First-principles data

| Crystal | Space group | Case | Theory | Electronic heat capacity coefficient γ [mJ/(mol K²)] |
|---|---|---|---|---|
| HfRhPt | Imm2, orthorhombic | - | PBEsol+DMFT | 5.817 |
| Rh3Ni2Pt2 | Cmcm, orthorhombic | - | PBEsol+DMFT | 46.179 |
| PdNiO2 | R-3m | -1% biaxial strain in the (0001) plane | PBEsol+DMFT | 24.844 |
| Rh3Ni4 | I4/mmm, tetragonal | (0 0 1) surface, 12.2 Å film | PBEsol+DMFT | 65.415 |